Computed values

Calculations on NpIn2Cl8 (C2/m) with r2SCAN+rVV10 yield an electron effective mass mn* (density of states) of 12 m_0, an effective density of states in the conduction band at 300 K of 1.1e+21 per cm³, a ΔE to next CB (same spin) of 0.02 eV, an energy of the opposite-spin conduction band minimum above the CBM of 0.62 eV, an effective mass of a hole (m*h) of 2.4 m_0 and a density of states effective mass of holes of 2.3 m_0.